When AuBaLaO$_{4}$ (space group I4mm) is calculated with r2SCAN, the unit cell volume is 225.6 Å³, the number of atoms in the cell is 14 and the volume per atom is 16.12 Å³.
We ran r²SCAN+rVV10 on Br$_{7}$STl (space group R3m) and found that its unit cell volume (hexagonal axes, Z = 3) is 1340 Å³.
We ran BEEF-vdW on Ga2O3 (space group P63/mmc) and found that its unit cell volume is 107.3 Å³, its number of formula units Z is 2 and its volume per atom is 10.73 Å³.
When BiTi2O4 (space group C2/m) is calculated with r2SCAN, the unit cell volume (28 atoms) is 496.4 Å³ and the volume per atom is 17.73 Å³.
When LaLiPbSeTe$_{2}$ (space group Cmcm) is calculated with MACE-MPA-0 (machine-learned potential), the unit cell volume is 737.1 Å³, the number of atoms in the cell is 24 and the volume per atom is 30.71 Å³.
When Al$_{2}$PtSrZn (space group I4mm) is calculated with r2SCAN, the unit cell volume (10 atoms) is 202.7 Å³.
When AgPd$_{5}$Se (space group P4/mmm) is calculated with r²SCAN+rVV10, the unit cell volume (7 atoms) is 112.4 Å³ and the volume per atom is 16.05 Å³.
We ran PBEsol on Cl$_{6}$Cs$_{2}$Ge (space group Fm-3m) and found that its unit cell volume is 1064 Å³ and its number of atoms in the cell is 36.
When Ag$_{6}$InSn (space group Fm-3m) is calculated with PBEsol, the unit cell volume is 574.2 Å³, the number of atoms in the cell is 32 and the volume per atom is 17.95 Å³.
We ran HSE12 on AgBa$_{2}$Cu$_{2}$ (space group R-3m) and found that its unit cell volume (hexagonal axes) is 528.2 Å³ and its number of formula units Z is 3.
When Ba$_{2}$InO$_{6}$V (space group Fm-3m) is calculated with SevenNet-l3i5 (machine-learned potential), the unit cell volume is 558.6 Å³ and the number of formula units Z is 4.
When SmTaO4 (space group P2/c) is calculated with r2SCAN, the unit cell volume is 154.0 Å³ and the number of formula units Z is 2.